Computed values

[r²SCAN+rVV10] TaAs₂ (101̄) (C2/m) grown on BaAu₂O₄ (112) (I4₁/a): shortest film–substrate distance = 1.79 Å, interface dipole potential step ΔV = -0.49 eV
[r²SCAN+rVV10] FeCo (110) (Pm3̄m) grown on Ti (0001) (P6₃/mmc): shortest film–substrate distance = 2.48 Å
[r²SCAN+rVV10] P-6m2 WC(10-10) on Im-3 IrAs3(100): shortest film–substrate distance = 1.94 Å, interface dipole potential step ΔV = 0.80 eV
[r²SCAN+rVV10] SiO₂ (011̄1) (P3₂21) grown on InP (110) (F4̄3m): shortest film–substrate distance = 1.68 Å
[r²SCAN+rVV10] Pnma FeB(110) on Fm-3m PbS(100): shortest film–substrate distance = 1.89 Å, interface dipole potential step ΔV = 0.794 eV
[r²SCAN+rVV10] TaB₂ (101̄1) (P6/mmm) grown on GeS (100) (Pnma): shortest film–substrate distance = 2.31 Å, interface dipole potential step ΔV = 0.236 eV
[r²SCAN+rVV10] Pb₃O₄ (110) (Pbam) grown on Si (111) (Fd3̄m): shortest film–substrate distance = 1.62 Å
[r²SCAN+rVV10] TaO₂ (100) (P4₂/mnm) grown on AgAlTe₂ (101) (I4̄2d): shortest film–substrate distance = 1.81 Å, interface dipole potential step ΔV = -0.37 eV
[r²SCAN+rVV10] C (110) (Fd3̄m) grown on InGaAs₂ (100) (P4̄m2) [zincblende (110)]: shortest film–substrate distance = 2.00 Å
[r²SCAN+rVV10] InGaSb₂ (001) (P4̄m2) [zincblende (100)] grown on MgB₄ (101) (Pnma): shortest film–substrate distance = 2.14 Å
[r²SCAN+rVV10] CoPt (001) (P4/mmm) grown on Cu₂ZnGeSe₄ (001) (I4̄2m): shortest film–substrate distance = 2.42 Å, interface dipole potential step ΔV = -0.194 eV
[r²SCAN+rVV10] AlB₂ (101̄2) (P6/mmm) grown on MgGeAs₂ (101) (I4̄2d): shortest film–substrate distance = 2.11 Å, interface dipole potential step ΔV = 1.06 eV
[r²SCAN+rVV10] Tl (101̄1) (P6₃/mmc) grown on RbSmS₂ (0001) (R3̄m): shortest film–substrate distance = 3.55 Å, interface dipole potential step ΔV = 1.58 eV
[r²SCAN+rVV10] YSi₂ (001) (I4₁/amd) grown on SrHfO₃ (010) (Pnma): shortest film–substrate distance = 1.79 Å, interface dipole potential step ΔV = 1.43 eV
[r²SCAN+rVV10] PdSb₂ (100) (Pa3̄) grown on TbVO₄ (110) (I4₁/amd): shortest film–substrate distance = 2.22 Å, interface dipole potential step ΔV = -0.15 eV
[r²SCAN+rVV10] YPt₂ (100) (Fd3̄m) grown on SiO₂ (001) (I4̄2d): shortest film–substrate distance = 2.19 Å, interface dipole potential step ΔV = -2.70 eV
[r²SCAN+rVV10] P6/mmm SrPd5(0001) on P-6m2 InSe(0001): shortest film–substrate distance = 2.40 Å, interface dipole potential step ΔV = -0.502 eV
[r²SCAN+rVV10] Ti₂AlC (0001) (P6₃/mmc) grown on In₂Ge₂O₇ (110) (C2/m): shortest film–substrate distance = 1.98 Å, interface dipole potential step ΔV = 0.172 eV
[r²SCAN+rVV10] V₂AlC (0001) (P6₃/mmc) grown on BiAlO₃ (112̄0) (R3c): shortest film–substrate distance = 1.96 Å, interface dipole potential step ΔV = 1.19 eV
[r²SCAN+rVV10] P63/mmc C(0001) on P213 RuSi(110): shortest film–substrate distance = 3.13 Å, interface dipole potential step ΔV = -0.99 eV
[r²SCAN+rVV10] SrRuO₃ (010) (Pnma) grown on TiO₂ (112) (I4₁/amd): shortest film–substrate distance = 1.95 Å, interface dipole potential step ΔV = -0.74 eV
[r²SCAN+rVV10] NdZn (110) (Pm3̄m) grown on PbSe (110) (Fm3̄m): shortest film–substrate distance = 2.45 Å
[r²SCAN+rVV10] TiC (100) (Fm3̄m) grown on ZrSiO₄ (110) (I4₁/amd): shortest film–substrate distance = 2.15 Å, interface dipole potential step ΔV = -0.272 eV
[r²SCAN+rVV10] PdSb₂ (111) (Pa3̄) grown on Bi (0001) (R3̄m): shortest film–substrate distance = 2.73 Å